First-principles data

| Crystal | Functional | Remark | Minimum thermal conductivity at 300 K (Cahill-Pohl model) [W/m·K] | High-temperature amorphous limit of thermal conductivity (Cahill–Pohl) [W/m·K] | vL [km/s] | Transverse acoustic velocity [km/s] |
|---|---|---|---|---|---|---|
| a-SiH (atomic ratio Si:H = 51:49, mass density 1.983 g cm⁻³) | r²SCAN+rVV10 | a learned potential made the glass | 1.2 | 1.5 | 6.69 | 3.67 |
| a-Ta0.62Ba0.15Zr0.13Ge0.1O2.16 | r²SCAN+rVV10 | a learned potential made the glass | 0.75 | 0.80 | 4.06 | 2.19 |
| amorphous silicon calcium oxynitride (Si0.81Ca0.19O1.455N0.237) | r²SCAN+rVV10 | a learned potential made the glass | 1.1 | 1.3 | 6.16 | 3.55 |
| a-Hf0.46La0.39Zr0.15O1.8 | r²SCAN+rVV10 | a learned potential made the glass | 0.83 | 0.92 | 4.78 | 2.40 |
| a-S0.5Sb0.33Se0.1Ge0.07 | r²SCAN+rVV10 | a learned potential made the glass; its conductivities tend to be high | 0.31 | 0.32 | 2.52 | 1.40 |
| a-Se0.48Te0.27Ge0.25 | r²SCAN+rVV10 | a learned potential made the glass; its conductivities tend to be high | 0.23 | 0.23 | 2.06 | 1.13 |
| a-Te0.63Sb0.19Si0.18 | r²SCAN+rVV10 | a learned potential made the glass; its conductivities tend to be high | 0.24 | 0.24 | 2.26 | 1.23 |
| amorphous In67Zn33 oxide | r²SCAN+rVV10 | a learned potential made the glass | 0.87 | 0.97 | 4.87 | 2.39 |